Simulation summary

- Rb2CuInI6 (P2_1/c): r2SCAN+rVV10 volume of the conventional unit cell (Z = 2) 748.6 Å³, volume per atom 37.43 Å³
- Hg4Te3Se (P-43m): PBE+D3(BJ) volume of the conventional unit cell (8 atoms) 269.4 Å³
- sulvanite Cu3VS4 (P-43m): PET-OMAD-S (machine-learned potential) volume of the conventional unit cell 150.5 Å³, number of atoms in the cell 8
- Ca2ScNbO6 (P4/mmm): MACE-MPA-0 (machine-learned potential) volume of the conventional unit cell 132.9 Å³, number of atoms in the cell 10
- ordered Hf1.5Zr0.5Mo3Cr (R3m): GGA-PBEsol volume of the conventional unit cell (hexagonal axes) 605.0 Å³, number of atoms in the cell 36, volume per atom 16.81 Å³
- RbCsO (F-43m): LAK volume of the conventional unit cell (12 atoms) 348.8 Å³
- Cu2B2SeS3 (C2): r2SCAN+rVV10 volume of the conventional unit cell 233.4 Å³, number of formula units Z 2
- Mn2Ge (I4/mmm): GGA-PBEsol volume of the conventional unit cell (12 atoms) 151.9 Å³
- ZnRuCl6 (C2/m): r2SCAN+rVV10 volume of the conventional unit cell (16 atoms) 361.8 Å³
- KSnAs (P6_3mc): r²SCAN volume of the conventional unit cell 190.1 Å³, number of formula units Z 2
- WTiO4 (Cmmm): PET-OMat-S (machine-learned potential) (remark: doubtful: it relaxed to a cell whose proportions differ from the given one's by over 8%) volume of the conventional unit cell (12 atoms) 138.4 Å³, volume per atom 11.53 Å³
- BaGa2Se4 (Cccm): GGA-PBEsol volume of the conventional unit cell 792.9 Å³, number of formula units Z 4, volume per atom 28.32 Å³
- Cs2NaTiF6 (C2/m): r2SCAN+U volume of the conventional unit cell 700.8 Å³, number of formula units Z 4
- AgCu2GaTe4 (I-42m): N12 volume of the conventional unit cell (16 atoms) 435.1 Å³
- C6H9N5Pd (P-1): rVV10 volume of the conventional unit cell (Z = 2) 409.7 Å³
- Y3HfAs4 (Cmmm): r²SCAN volume of the conventional unit cell 370.4 Å³, number of atoms in the cell 16, volume per atom 23.15 Å³
- Zn2MgO3 (P-3m1): WC volume of the conventional unit cell 57.49 Å³, number of formula units Z 1
- As2TeS2 (C2): r2SCAN+rVV10 volume of the conventional unit cell 528.4 Å³, number of atoms in the cell 20
- In2AlAs2Sb (Imm2): AM05 volume of the conventional unit cell (12 atoms) 347.6 Å³
- ordered Ba0.5Ca0.5TiO3 (Amm2): rigid-ion Morse (force field) (remark: doubtful) volume of the conventional unit cell (20 atoms) 242.3 Å³
- CsZn4Fe5S12 (P1): r²SCAN volume of the conventional unit cell (Z = 1) 478.9 Å³, volume per atom 21.77 Å³
- MnFe2S4 (Fd-3m): r2SCAN+rVV10 volume of the conventional unit cell (56 atoms) 1010 Å³
- TiAuZnGa (Pmmm): GGA-PBEsol volume of the conventional unit cell 61.37 Å³, number of formula units Z 1
- Al2ZrO5 (Cmcm): GGA-PBEsol volume of the conventional unit cell (32 atoms) 356.0 Å³, volume per atom 11.13 Å³